Computed values

[optPBE-vdW] CdSiS3 (R-3): lowest optical phonon frequency at Γ (imaginary shown as negative) = 45.40 cm⁻¹
[PET-MAD-S 1.6 (machine-learned potential)] CdAl₂Te₄ (P4̄2m): lowest optical phonon frequency at Γ (imaginary shown as negative) = 51.79 cm⁻¹, average lattice thermal conductivity at 300 K = 5.367 W/(m K), lattice thermal conductivity perpendicular to the c axis at 300 K = 6.388 W/(m K), κL,c(300 K) = 3.326 W/(m K), lattice thermal conductivity (κxx + κyy + κzz)/3 at 300 K with one isotope per element = 5.508 W/(m K)
[MACE-MPA-0 (machine-learned potential)] InLaTe₂ (R3m): lowest optical phonon frequency at Γ (imaginary shown as negative) = 37.28 cm⁻¹
[PET-MAD-S 1.6 (machine-learned potential)] CdIn2SiO6 (R-3): lowest optical phonon frequency at Γ (imaginary shown as negative) = 102.3 cm⁻¹, average lattice thermal conductivity at 300 K = 6.785 W/(m K), lattice thermal conductivity perpendicular to the c axis at 300 K = 6.293 W/(m K), κL,c(300 K) = 7.770 W/(m K), lattice thermal conductivity (κxx + κyy + κzz)/3 at 300 K with one isotope per element = 6.816 W/(m K)